DFT results

a-Si0.65N0.25H0.1 (2.243 g/cc)
functional: r2SCAN+rVV10
remark: a learned potential made the glass
modulus of elasticity in tension: 116.434 GPa
average coordination number: 3.679
average distance between bonded atoms: 2.097 Å
formation energy per atom: -0.283 eV/atom
pressure (p): -3.298 GPa